DFT results

CrSiO3 (Pmma), magnetic ordering: UUD
functional: SCAN0
magnetic moment: 0.3 Bohr magnetons per atom

monoclinic B2S3 (P21/c)
functional: LAK
ΔE_f: -0.5 eV atom⁻¹
measured: formation enthalpy = -60.4 kcal/mol (298.15 K, crystalline)